Simulation summary

PBEsol+DMFT predicts that HfCo2Ag in P4/mmm has an electronic specific-heat coefficient γ of 32.952 mJ/(mol K²).
PBEsol+DMFT predicts that Co3PdTe8 in C2/m has an electronic specific-heat coefficient γ of 13.73 mJ/(mol K²).
PBEsol+DMFT predicts that Nb8Mn5Fe3 in Pm-3m has an electronic specific-heat coefficient γ of 70.66 mJ/(mol K²).
PBEsol+DMFT gives Cr3FeCo4 in I4/mmm ((001)-plane biaxial strain: +1.5%) an electronic specific-heat coefficient γ of 42.096 mJ/(mol K²).
PBEsol+DMFT gives Ti3Se5S in P31m an electronic specific-heat coefficient γ of 4.743 mJ/(mol K²).
PBEsol+DMFT gives MoW2Co in Ama2 an electronic specific-heat coefficient γ of 17.224 mJ/(mol K²).
PBEsol+DMFT gives CoNi7 in Fm-3m ((001)-plane biaxial strain: -0.5%) an electronic specific-heat coefficient γ of 175.76 mJ/(mol K²).
PBEsol+DMFT predicts that Ta2RuGe2 in P4/mbm (lattice parameters set to Hf2RuGe2 values) has an electronic specific-heat coefficient γ of 4.245 mJ/(mol K²).